First-principles data

At the r2SCAN+rVV10 level, InGeCl₃ (R3m) shows a density of 3.21 g/cm³, an energy above competing phases of 222 meV/atom and a cohesive energy of 3.08 eV/atom.
According to DFT (r2SCAN), L21 Co₂MnSi has a density of 7.66 g/cm³, an energy above competing phases of -122 meV/atom, a cohesive energy of 4.83 eV/atom and a states at Fermi level of 0.28 per eV per atom.